Q: What does r2SCAN+D3(BJ) give for ordered HgSe$_{0.5}$S$_{0.5}$ in P1?
A: The density is 8.394 g cm⁻³, the mean distance to the closest neighbouring atom is 2.436 Å, the unit cell dimension a is 4.260 Å, the lattice parameter b is 7.375 Å, the lattice parameter c is 10.56 Å and the mean separation ⟨d⟩ between selenium and its 2 closest neighbors is 2.499 Å.

Q: What does r²SCAN give for Mn$_2$RhC in P6$_3$/mmc?
A: The density is 8.32 g cm⁻³, the E$_{compound}$ − E$_{competing}$ phases is 174 meV per atom, the cohesive energy per atom is 5.00 eV per atom and the total density of states (TDOS) at E$_F$ is 0.53 per eV per atom.

Task: estimate the r2SCAN+rVV10 result for Cu2InS3 in Cc.
Answer: density 4.79 g cm⁻³, E$_{compound}$ − E$_{competing}$ phases -4 meV per atom, cohesive energy per atom 3.88 eV per atom and total density of states (TDOS) at E$_F$ 0.47 per eV per atom

Task: estimate the r²SCAN result for Sr6C in P-31m.
Answer: density 2.71 g cm⁻³, cohesive energy per atom 2.48 eV per atom and total density of states (TDOS) at E$_F$ 0.83 per eV per atom

Task: estimate the r2SCAN+rVV10 result for AgSn$_2$Bi$_3$ in R-3m.
Answer: density 8.34 g cm⁻³, E$_{compound}$ − E$_{competing}$ phases 47 meV per atom, cohesive energy per atom 2.91 eV per atom and total density of states (TDOS) at E$_F$ 0.16 per eV per atom

Q: What does r²SCAN give for LiRhIn2 in Fm-3m?
A: The density is 8.35 g cm⁻³, the cohesive energy per atom is 3.45 eV per atom and the total density of states (TDOS) at E$_F$ is 0.348 per eV per atom.

Q: What does r²SCAN give for NiSi$_3$ in Cmce?
A: The density is 4.55 g cm⁻³, the E$_{compound}$ − E$_{competing}$ phases is 226 meV per atom, the cohesive energy per atom is 4.70 eV per atom and the total density of states (TDOS) at E$_F$ is 0.27 per eV per atom.

Task: estimate the r2SCAN+rVV10 result for amorphous As$_9$S$_{85}$Se$_6$ (remark: a learned potential made the glass).
Answer: density 2.35 g cm⁻³

Task: estimate the PBEsol result for Cs2SnGeI6 in R3m (2 + 2 superlattice).
Answer: density 4.712 g cm⁻³, mean distance to the closest neighbouring atom 3.200 Å, unit cell dimension a 8.461 Å, lattice parameter c 41.56 Å, mean separation ⟨d⟩ between germanium and its 3 closest neighbors 2.912 Å and mean separation ⟨d⟩ between tin and its 3 closest neighbors 3.041 Å

Task: estimate the r2SCAN+rVV10 result for amorphous Ga11Te89 (remark: a learned potential made the glass).
Answer: density 5.612 g cm⁻³, modulus of elasticity 19.963 GPa, mean coordination 2.505, average distance between bonded atoms 2.779 Å and formation energy 0.011 eV per atom

Q: What does r²SCAN give for SrY2Zr6N9 in P-31m?
A: The density is 6.65 g cm⁻³, the E$_{compound}$ − E$_{competing}$ phases is 28 meV per atom, the cohesive energy per atom is 6.70 eV per atom and the total density of states (TDOS) at E$_F$ is 0.25 per eV per atom.

Q: What does r²SCAN give for Ba2MgB2S6 in R-3m?
A: The density is 3.43 g cm⁻³.